Simulation summary

According to r2SCAN, a complex of a C-on-Si antisite defect and a Ti-on-Si substitution in 4H-silicon carbide (P6_3mc) has an acceptor level (0/-) above Ev of 2.54 eV.

According to r²SCAN + spin-orbit coupling, Ti2VGe (P4/mmm) has a local orbital moment on V for spin quantisation along the c axis of -0.017 Bohr magnetons, a mL(Ti) with spins along the a direction of -0.004 Bohr magnetons and a mL(V) with spins along the a direction of -0.017 Bohr magnetons.

At the r²SCAN with HSE06 band edges level, a K-on-Ba substitution in BaCaGa4O8 (Imm2) (remark: further charges may be stable) shows an unpaired-spin count for q = 0 of 1 and an unpaired-spin count for q = -1 of 0.00.

At the r²SCAN+rVV10 level, C9H17Cl4N3O5Pt (P-1) shows a number of electrons in occupied 2p states per C atom of 2.7, an occupied C 2p band center relative to the valence band maximum of -4.48 eV, a number of electrons in occupied 2p states per O atom of 4.7, an occupied O 2p band center relative to the valence band maximum of -3.98 eV, a number of electrons in occupied 3p states per Cl atom of 5.4 and an occupied Cl 3p band center relative to the valence band maximum of -1.66 eV.